First-principles data

When an orthorhombic zirconium monosilicide (010)/cubic magnesium oxide (100) stack is calculated with r²SCAN+rVV10, the shortest distance across the interface is 2.12 Å and the interface dipole barrier is 1.28 eV.
We ran r²SCAN+rVV10 on a cubic vanadium nitride (100)/cubic barium sulfide (100) stack and found that its shortest distance across the interface is 2.89 Å and its interface dipole barrier is 0.826 eV.
When an orthorhombic SrSn(010)/cubic magnesium oxide (100) stack is calculated with r²SCAN+rVV10, the shortest distance across the interface is 2.62 Å and the interface dipole barrier is 0.629 eV.
We ran r²SCAN+rVV10 on a cubic terbium arsenide (100)/cubic zinc gallate (100) stack and found that its shortest distance across the interface is 2.15 Å and its interface dipole barrier is -2.10 eV.
When P3121 GeO2(10-10) on P-3m1 MgBr2(0001) is calculated with r²SCAN+rVV10, the shortest distance across the interface is 1.88 Å.
When a cubic ErMg(110)/rhombohedral GST124(0001) stack is calculated with r²SCAN+rVV10, the shortest distance across the interface is 2.67 Å.
We ran r²SCAN+rVV10 on a tetragonal InGaAs<sub>2</sub>(112) [zincblende (110)]/cubic magnesium aluminate (100) stack, lattice match 4 and found that its shortest distance across the interface is 1.90 Å.
When I4/mmm HfH2(101) on Fm-3m Ar(111), fit 4 is calculated with r²SCAN+rVV10, the shortest distance across the interface is 3.25 Å and the interface dipole barrier is 0.251 eV.